Crystal  Symmetry  Theory  Mean Sr-site bond distance (CN = 6) [Å]
SrThBr6  C2/m, monoclinic  r2SCAN+D3(BJ)  3.045